DFT-PBE predicts that KCuO in No. 139 has a volume of the conventional unit cell (24 atoms) of 494.0 Å³. DFT-PBEsol gives cubic PbTiO₃ in No. 221 a unit-cell volume (5 atoms) of 60.67 Å³. DFT-r2SCAN predicts that TaV₃Sn₄ in No. 38 has a unit cell volume of 319.5 Å³ and a number of atoms in the cell of 16. r2SCAN+U predicts that YMo₁₆O₄₄ in No. 1 has a unit-cell volume of 952.8 Å³ and a number of atoms in the cell of 61. DFT-PBEsol gives NaLiCoS₂ in No. 8 a volume of the conventional unit cell (Z = 2) of 165.4 Å³. DFT-r2SCAN gives Rb₂Li₃I₅ in No. 12 a unit cell volume of 737.1 Å³ and a number of atoms in the cell of 20. SCAN+rVV10 gives Fe₇Al₂ in No. 164 a unit cell volume of 106.2 Å³, a number of atoms in the cell of 9 and a volume per atom of 11.80 Å³. DFT-PBEsol predicts that Zn₄S₂SeTe in No. 121 has a conventional cell volume (16 atoms) of 352.0 Å³. r2SCAN+U predicts that NaCdMoF₆ in No. 150 has a unit cell volume of 386.9 Å³ and a number of atoms in the cell of 27. MACE-MPA-0 (machine-learned potential) gives WAg in No. 221 a unit cell volume of 33.45 Å³ and a number of formula units Z of 1. PET-OMat-S (machine-learned potential) gives Zn₄Se₃Te in No. 160 a unit cell volume (hexagonal axes) of 602.2 Å³ and a number of formula units Z of 3. r2SCAN+D3(BJ)-ATM gives IBr₃ in No. 2 a unit cell volume (8 atoms) of 282.8 Å³. DFT-r2SCAN predicts that AgGaS2 in Pmn21 has a cell volume of 174.3 Å³, a number of atoms in the cell of 8 and a volume per atom of 21.78 Å³. DFT (LDA) predicts that PdRu in No. 164 has a conventional cell volume (Z = 4) of 109.5 Å³. GFN1-xTB (tight binding) gives Ga₂AlPAs₂ in No. 6 a conventional cell volume (12 atoms) of 273.4 Å³ and a volume per atom of 22.78 Å³. DFT-r2SCAN gives HfZr₃P₄ in No. 164 a volume of the unit cell of 295.9 Å³ and a number of formula units Z of 2. DFT-PBE predicts that chalcopyrite AgGaSe2 in I-42d has a volume of the unit cell of 411.9 Å³, a number of atoms in the cell of 16 and a volume per atom of 25.74 Å³. PET-OMAD-S (machine-learned potential) predicts that RuSi in P63/mmc has a unit cell volume of 55.52 Å³, a number of atoms in the cell of 4 and a volume per atom of 13.88 Å³. B3LYP predicts that Fe₂Ge₃ in No. 116 has a cell volume (20 atoms) of 310.2 Å³ and a volume per atom of 15.51 Å³. MACE-MPA-0 (machine-learned potential) gives In₂NP in No. 156 a unit cell volume (Z = 1) of 82.42 Å³ and a volume per atom of 20.61 Å³. r2SCAN+D3(BJ)-ATM gives ZnTlAlSeTe₃ in No. 1 a cell volume (7 atoms) of 215.2 Å³ and a volume per atom of 30.74 Å³. DFT-PBE predicts that SmNi4C4 in P42/n has a cell volume V (Z = 2) of 187.7 Å³ and a volume per atom of 10.43 Å³. DFT (LDA) predicts that rutile SnO₂ has a unit cell volume (Z = 2) of 70.33 Å³. DFT-r2SCAN predicts that LaNi₂In₂ in No. 12 has a conventional cell volume of 205.5 Å³ and a number of formula units Z of 2. DFT-HSE06 predicts that IrPtAl4 in C2/m has a unit cell volume of 170.8 Å³ and a number of atoms in the cell of 12. PET-MAD-S 1.6 (machine-learned potential) gives BaCuGe₃ in No. 42 a cell volume V of 422.2 Å³ and a number of formula units Z of 4. DFT-PBEsol predicts that eta-Hf3N2 in R-3m has a conventional cell volume (hexagonal axes) of 204.2 Å³, a number of formula units Z of 3 and a volume per atom of 13.61 Å³. DFT-r2SCAN predicts that Ti₅InC₄ in No. 160 has a volume of the conventional unit cell (hexagonal axes, 30 atoms) of 366.6 Å³. DFT-r2SCAN predicts that Ca6Ga2Al in Immm has a cell volume V (Z = 4) of 1115 Å³. DFT-PBE gives FeTa₂O₆ in No. 71 a volume of the unit cell (36 atoms) of 445.7 Å³. DFT-r2SCAN predicts that NbN in No. 225 has a cell volume of 88.06 Å³ and a number of formula units Z of 4. DFT-PBEsol predicts that Sr₂BiFeO₆ in No. 225 (remark: not the ground state; doubtful) has a unit-cell volume of 533.1 Å³ and a number of atoms in the cell of 40.